First-principles data

1. ZrNiRuIn in F-43m, No. 216: r2SCAN meta-GGA nearest neighbours (Ni–In) 2.77 Å, nearest neighbours (Ru–In) 2.77 Å, nearest neighbours (Zr–Ni) 2.77 Å
2. SnHgSe2, freestanding sheet, bilayer, parallel stacking, Se over Se: HSE06+D3(BJ) (remark: doubtful) electron affinity 4.10 eV
3. orthorhombic LiInS2, valence-band holes: HSE06+SOC Seebeck coefficient at 900 K (doping 1e+18 per cm³) 754 μV/K, Seebeck coefficient at 900 K (doping 1e+19 per cm³) 556 μV/K, Seebeck coefficient at 900 K (doping 1e+20 per cm³) 359 μV/K, Seebeck coefficient at 900 K (doping 1e+21 per cm³) 173 μV/K
4. Rb2TaPo3O12 in R-3m, No. 166: r2SCAN meta-GGA electrons per atom (filled shells, O 2p) 4.9, band centre from the Fermi level (filled shells, O 2p) -3.08 eV
5. Ag9In5 in P3m1: DFT (PBEsol) (remark: doubtful) density of states within about 0.4 eV of the Fermi level 0.315 states/eV per atom
6. GaGe2Bi in R3m, No. 160: r2SCAN meta-GGA shear modulus 31 GPa, Young's modulus 77 GPa
7. NiCu3 in Pmmm, No. 47: MACE-MPA-0 (machine-learned potential) (remark: without LO-TO splitting) highest zone-center phonon frequency 246 cm-1
8. Ba3ZrF10 in Cmcm, No. 63: r2SCAN meta-GGA highest polar longitudinal frequency 548 cm-1